Compound	Symmetry	Case	Functional	Remark	Result
LuMg3Rh4	R-3m, No. 166	-	r2SCAN meta-GGA	-	interband contribution to ε_2 at 0.5 eV 34; interband contribution to ε_2 at 0.75 eV 45; interband contribution to ε_2 at 1 eV 26; interband contribution to ε_2 at 1.25 eV 17; interband contribution to ε_2 at 1.5 eV 15; interband contribution to ε_2 at 2 eV 11
ordered In0.75Al1.25O3	Ia-3d, No. 230	-	r2SCAN meta-GGA	-	shear modulus 95.0 GPa; modulus of elasticity 243 GPa; Poisson's ratio 0.28; calculated density 5.38 g/cm³; bulk modulus B 184 GPa; universal elastic anisotropy index 0.03
KH2PO2	C2/c, No. 15	-	HSE06 hybrid DFT	-	calculated band gap 6.73 eV
Ba5P3H	P6_3/mcm, No. 193	-	r2SCAN+rVV10 shifted to the HSE06 gap	-	calculated absorption onset relative to the band gap 0.24 eV; lowest photon energy with direct absorption coefficient α_dir ≥ 10 μm⁻¹ 2.07 eV; direct absorption coefficient at 589 nm 10 per μm; maximum theoretical PV efficiency for a 0.5-micrometer-thick absorber (direct absorption only) 27.5 %
B6NP5	Pmm2, No. 25	(001)-plane biaxial strain: +3%, cell clamped out of plane	HSE06 hybrid DFT	-	calculated band gap 1.67 eV
RbKS	P4_2/mmc, No. 131	-	DFT (PBEsol)	without LO-TO splitting	maximum zone-center phonon frequency (no LO-TO splitting) 183 1/cm
Mn2AlCr3S8	R-3m, No. 166	-	r2SCAN meta-GGA	-	mean on-site interatomic force constant (IFC) for Mn 119 N/m; mean on-site interatomic force constant (IFC) for Al 137 N/m; mean on-site interatomic force constant (IFC) for Cr 194 N/m; mean on-site interatomic force constant (IFC) for S 149 N/m
Ruddlesden–Popper NaLaTiO4	-	-	r2SCAN meta-GGA	-	La NQCC (absolute value) 70.6 MHz; highest ν_NQR(La) 15.1 MHz; principal EFG component V_zz at the Ti site 2.38 ×10²¹ V/m²; η_Q(Ti) 0.00; Ti NQCC (absolute value) 14.2 MHz; highest ν_NQR(Ti) 3.04 MHz
SrGa2SiO6	C2/c, No. 15	hole carriers	HSE06 with spin–orbit coupling	-	Seebeck coefficient (1e+18 cm⁻³ doping, 900 K) 762 uV/K; Seebeck coefficient (1e+19 cm⁻³ doping, 900 K) 563 uV/K; Seebeck coefficient (1e+20 cm⁻³ doping, 900 K) 366 uV/K; Seebeck coefficient (1e+21 cm⁻³ doping, 900 K) 175 uV/K
Y2Si(PO4)2(P2O7)	P21212	-	r2SCAN meta-GGA	-	formation enthalpy -2.93 eV atom⁻¹
AcPd4Cd	F-43m, No. 216	-	r2SCAN meta-GGA	-	average Ac Bader charge 1.70 e; average Pd Bader charge -0.48 e; average Cd Bader charge 0.21 e
TlLaTiO4	P4/nmm	-	r2SCAN+rVV10	-	cell volume per atom 14.9 A^3/atom
Ca2RhGa3	P6_3/mmc, No. 194	-	r2SCAN meta-GGA	-	principal EFG component V_zz at the Ca site 1.90 ×10²¹ V/m²; η_Q(Ca) 0.00; Ca NQCC (absolute value) 1.88 MHz; highest ν_NQR(Ca) 0.402 MHz; principal EFG component V_zz at the Rh site -2.06 ×10²¹ V/m²; η_Q(Rh) 0.00
I4_1/amd TiO2 (112)/F-43m AlAs (110) heterojunction	-	-	r2SCAN+rVV10 with HSE06 band edges	-	barrier height for holes going from the film to the substrate -3.13 eV; barrier height for electrons going from the substrate to the film -1.52 eV
NbSe2	P6_3/mmc, No. 194	-	r2SCAN+D3(BJ)	-	softest optical mode frequency at q = 0 (negative if unstable) 19.89 1/cm
Y2Sc3In2N7	R3m, No. 160	(0001)-plane biaxial strain: -4.5%, cell clamped out of plane	PET-OMat-S (machine-learned potential)	-	softest optical mode frequency at q = 0 (negative if unstable) 68.51 1/cm